Y2Pd4ZnGa3 (P-4m2) was studied in r2SCAN meta-GGA, where its energy above hull equals 27 meV/atom, its cohesive energy equals 4.27 eV/atom, its states at Fermi level equals 0.50 per eV per atom, its unenhanced Sommerfeld coefficient equals 11.9 mJ/(mol K²) and its density equals 8.03 g/cm³. Within r2SCAN meta-GGA, Pt4KB4 (I4/m, no. 87) is found to have an energy above hull of 83 meV/atom, a cohesive energy of 5.63 eV/atom, a states at Fermi level of 0.31 per eV per atom, an unenhanced Sommerfeld coefficient of 6.66 mJ/(mol K²), a density of 11.53 g/cm³ and a formation energy with spin-orbit coupling of -0.242 eV/atom. Within r2SCAN+rVV10, Ba6AsS3Cl2 (C2/m, no. 12) is found to have an energy above hull of 0.0 meV/atom, a cohesive energy of 4.65 eV/atom, a states at Fermi level of 0.23 per eV per atom, an unenhanced Sommerfeld coefficient of 6.6 mJ/(mol K²) and a density of 4.44 g/cm³. Within r2SCAN meta-GGA, Mn2AuC (P63/mmc) is found to have an energy above hull of 153 meV/atom, a cohesive energy of 4.48 eV/atom, a states at Fermi level of 0.36 per eV per atom, an unenhanced Sommerfeld coefficient of 3.36 mJ/(mol K²), a density of 10.8 g/cm³ and a formation energy with spin-orbit coupling of -0.114 eV/atom. Within r2SCAN meta-GGA, Zn8Mg3Ca (R3m, no. 160) is found to have an energy above hull of 30 meV/atom, a cohesive energy of 1.77 eV/atom, a states at Fermi level of 0.25 per eV per atom, an unenhanced Sommerfeld coefficient of 7.1 mJ/(mol K²) and a density of 5.19 g/cm³. Within r2SCAN meta-GGA, Ga3Rh4Ni (Pmmm, no. 47) is found to have an energy above hull of 13 meV/atom, a cohesive energy of 4.95 eV/atom, a states at Fermi level of 0.32 per eV per atom, an unenhanced Sommerfeld coefficient of 6.00 mJ/(mol K²) and a density of 10.65 g/cm³. Al4ZnNi2Ti (I4/mmm, no. 139) was studied in r2SCAN meta-GGA, where its energy above hull equals 31 meV/atom, its cohesive energy equals 4.26 eV/atom, its states at Fermi level equals 0.49 per eV per atom, its unenhanced Sommerfeld coefficient equals 9.20 mJ/(mol K²) and its density equals 5.20 g/cm³. Within r2SCAN meta-GGA, Hf2ZrNi3PdAs4 (Pm) is found to have an energy above hull of 27 meV/atom, a cohesive energy of 5.18 eV/atom, a states at Fermi level of 0.13 per eV per atom, an unenhanced Sommerfeld coefficient of 3.4 mJ/(mol K²), a density of 9.48 g/cm³ and a formation energy with spin-orbit coupling of -0.823 eV/atom. Pt6Ni5Ti (C2/m, no. 12) was studied in r2SCAN meta-GGA, where its energy above hull equals 28 meV/atom, its cohesive energy equals 5.52 eV/atom, its states at Fermi level equals 0.93 per eV per atom, its unenhanced Sommerfeld coefficient equals 26.3 mJ/(mol K²), its density equals 15.57 g/cm³ and its formation energy with spin-orbit coupling equals -0.341 eV/atom. MgIn12Bi6 (R-3m) was studied in r2SCAN+rVV10, where its energy above hull equals 93 meV/atom, its cohesive energy equals 2.53 eV/atom, its states at Fermi level equals 0.53 per eV per atom, its unenhanced Sommerfeld coefficient equals 23.6 mJ/(mol K²), its density equals 8.16 g/cm³ and its formation energy with spin-orbit coupling equals 0.041 eV/atom. PdNi5Se8 (F-43m, no. 216) was studied in r2SCAN meta-GGA, where its energy above hull equals 13 meV/atom, its cohesive energy equals 3.75 eV/atom, its states at Fermi level equals 0.46 per eV per atom, its unenhanced Sommerfeld coefficient equals 15.0 mJ/(mol K²) and its density equals 6.73 g/cm³. In2LaBa2Sb4 (C2/m, no. 12) was studied in r2SCAN+rVV10, where its energy above hull equals 54 meV/atom, its cohesive energy equals 3.73 eV/atom, its states at Fermi level equals 0.38 per eV per atom, its unenhanced Sommerfeld coefficient equals 8.01 mJ/(mol K²), its density equals 6.00 g/cm³ and its formation energy with spin-orbit coupling equals -0.942 eV/atom. Within r2SCAN meta-GGA, Pt3Ni3V (P63/m, no. 176) is found to have an energy above hull of 40 meV/atom, a cohesive energy of 5.39 eV/atom, a states at Fermi level of 1.01 per eV per atom, an unenhanced Sommerfeld coefficient of 16.59 mJ/(mol K²), a density of 14.79 g/cm³ and a formation energy with spin-orbit coupling of -0.284 eV/atom. Within r2SCAN meta-GGA, VCoPt (Cmcm) is found to have an energy above hull of 117 meV/atom, a cohesive energy of 5.36 eV/atom, a states at Fermi level of 0.90 per eV per atom, an unenhanced Sommerfeld coefficient of 6.36 mJ/(mol K²), a density of 12.81 g/cm³ and a formation energy with spin-orbit coupling of -0.333 eV/atom. Sn5Zn2Sr5 (C2/m, no. 12) was studied in r2SCAN meta-GGA, where its energy above hull equals 107 meV/atom, its cohesive energy equals 2.95 eV/atom, its states at Fermi level equals 0.36 per eV per atom, its unenhanced Sommerfeld coefficient equals 10.1 mJ/(mol K²), its density equals 5.05 g/cm³ and its formation energy with spin-orbit coupling equals -0.603 eV/atom. Within r2SCAN meta-GGA, Pd2CeGe (Pnma, no. 62) is found to have an energy above hull of 7 meV/atom, a cohesive energy of 4.89 eV/atom, a states at Fermi level of 0.64 per eV per atom, an unenhanced Sommerfeld coefficient of 6.00 mJ/(mol K²) and a density of 9.09 g/cm³. Within r2SCAN meta-GGA, NiCoFeCr (Pm, no. 6) is found to have an energy above hull of 219 meV/atom, a cohesive energy of 4.28 eV/atom, a states at Fermi level of 0.72 per eV per atom, an unenhanced Sommerfeld coefficient of 6.76 mJ/(mol K²) and a density of 8.17 g/cm³. Experimentally, NiCoFeCr (fcc, Fm-3m) has a density of 8.229 g/cm³ (polycrystal). Within r2SCAN meta-GGA, thiospinel Ti2MgS4 is found to have an energy above hull of 66 meV/atom, a cohesive energy of 4.86 eV/atom, a states at Fermi level of 0.59 per eV per atom, an unenhanced Sommerfeld coefficient of 9.66 mJ/(mol K²) and a density of 2.97 g/cm³. Within r2SCAN meta-GGA, Sn3Pd12Ge (P4/mmm, no. 123) is found to have an energy above hull of 25 meV/atom, a cohesive energy of 4.39 eV/atom, a states at Fermi level of 0.22 per eV per atom, an unenhanced Sommerfeld coefficient of 8.5 mJ/(mol K²), a density of 11.27 g/cm³ and a formation energy with spin-orbit coupling of -0.456 eV/atom. Within r2SCAN meta-GGA, Ag3Ba4Te (Pm, no. 6) is found to have an energy above hull of 104 meV/atom, a cohesive energy of 3.00 eV/atom, a states at Fermi level of 0.66 per eV per atom, an unenhanced Sommerfeld coefficient of 12.40 mJ/(mol K²), a density of 5.52 g/cm³ and a formation energy with spin-orbit coupling of -0.624 eV/atom. Pd4MnTi (C2/m, no. 12) was studied in r2SCAN meta-GGA, where its energy above hull equals 88 meV/atom, its cohesive energy equals 4.58 eV/atom, its states at Fermi level equals 0.47 per eV per atom, its unenhanced Sommerfeld coefficient equals 6.66 mJ/(mol K²) and its density equals 9.79 g/cm³. Within r2SCAN meta-GGA, LuSi (Cmcm, no. 63) is found to have an energy above hull of 0.0 meV/atom, a cohesive energy of 5.35 eV/atom, a states at Fermi level of 0.42 per eV per atom, an unenhanced Sommerfeld coefficient of 1.98 mJ/(mol K²) and a density of 8.50 g/cm³. In experiments on it, the density is 8.461 g/cm³ (X-ray). Al2La3Si3 (Cmcm, no. 63) was studied in r2SCAN meta-GGA, where its energy above hull equals 89 meV/atom, its cohesive energy equals 4.79 eV/atom, its states at Fermi level equals 0.42 per eV per atom, its unenhanced Sommerfeld coefficient equals 7.92 mJ/(mol K²) and its density equals 4.77 g/cm³. Within r2SCAN+rVV10, Pd2Se3S (C2/m, no. 12) is found to have an energy above hull of 29 meV/atom, a cohesive energy of 3.64 eV/atom, a states at Fermi level of 0.38 per eV per atom, an unenhanced Sommerfeld coefficient of 5.34 mJ/(mol K²) and a density of 6.92 g/cm³. Within r2SCAN meta-GGA, BaPd2Ga (P63/mmc) is found to have an energy above hull of 23 meV/atom, a cohesive energy of 3.98 eV/atom, a states at Fermi level of 0.47 per eV per atom, an unenhanced Sommerfeld coefficient of 4.48 mJ/(mol K²) and a density of 7.37 g/cm³. ScRu6P4 (P-6m2) was studied in r2SCAN meta-GGA, where its energy above hull equals 0.0 meV/atom, its cohesive energy equals 5.82 eV/atom, its states at Fermi level equals 0.38 per eV per atom, its unenhanced Sommerfeld coefficient equals 10.0 mJ/(mol K²) and its density equals 8.58 g/cm³. TiHf3N (C2/m, no. 12) was studied in r2SCAN meta-GGA, where its energy above hull equals 90 meV/atom, its cohesive energy equals 6.49 eV/atom, its states at Fermi level equals 0.96 per eV per atom, its unenhanced Sommerfeld coefficient equals 11.35 mJ/(mol K²), its density equals 11.26 g/cm³ and its formation energy with spin-orbit coupling equals -0.782 eV/atom. RhNi2Cu3O6 (C2/m, no. 12) was studied in r2SCAN+U, where its energy above hull equals 49 meV/atom, its states at Fermi level equals 0.40 per eV per atom, its unenhanced Sommerfeld coefficient equals 11.4 mJ/(mol K²) and its density equals 6.33 g/cm³. VMo5Cr4 (P4/mmm) was studied in r2SCAN meta-GGA, where its energy above hull equals 161 meV/atom, its cohesive energy equals 4.56 eV/atom, its states at Fermi level equals 0.48 per eV per atom, its unenhanced Sommerfeld coefficient equals 11.3 mJ/(mol K²) and its density equals 8.91 g/cm³. PdY2Si (Amm2, no. 38) was studied in r2SCAN meta-GGA, where its energy above hull equals 13 meV/atom, its cohesive energy equals 5.15 eV/atom, its states at Fermi level equals 0.45 per eV per atom, its unenhanced Sommerfeld coefficient equals 4.20 mJ/(mol K²) and its density equals 5.75 g/cm³. Within r2SCAN meta-GGA, GaPd5Mg2Si2 (P4/mbm, no. 127) is found to have an energy above hull of 69 meV/atom, a cohesive energy of 4.22 eV/atom, a states at Fermi level of 0.31 per eV per atom, an unenhanced Sommerfeld coefficient of 7.4 mJ/(mol K²) and a density of 7.55 g/cm³. Within r2SCAN meta-GGA, In3AuPdSc3 (P-6, no. 174) is found to have an energy above hull of 9 meV/atom, a cohesive energy of 4.09 eV/atom, a states at Fermi level of 0.56 per eV per atom, an unenhanced Sommerfeld coefficient of 10.64 mJ/(mol K²), a density of 7.86 g/cm³ and a formation energy with spin-orbit coupling of -0.751 eV/atom.